formula & symmetry & method & volume per atom [A^3/atom] \\
\hline
orthorhombic CuNiSn$_8$ & No. 21 & GGA-PBEsol & 22.7 \\